r2SCAN+rVV10 predicts that NiCoLaP2 (space group I-4m2, No. 119) has a magnetic moment per formula unit of 1.70 μB.

DFT (r2SCAN) predicts that Hf3Zn11 (space group Cmmm) has a magnetic moment per formula unit of 0.00 μB.

HSEsol gives NiO (space group Fm-3m, No. 225) (remark: not the ground state) a magnetic moment per formula unit of 2.0 μB.

DFT (r2SCAN) gives Co5Fe2Ge (space group Pbam, No. 55) a magnetic moment per formula unit of 13.77 μB.

DFT-LDA gives Ni3Pd2Fe2 (space group C2/m, No. 12) a magnetic moment per formula unit of 7.98 μB.

DFT (r2SCAN) gives Sc2Te (space group I4/mmm) a magnetic moment per formula unit of 0.00 μB.

r2SCAN+U+rVV10 gives zinc-blende BP (space group F-43m) a magnetic moment per formula unit of 0.00 μB.

DFT (r2SCAN) gives ZnCoMn5N7 (space group Cm) a magnetic moment per formula unit of 0.00 μB.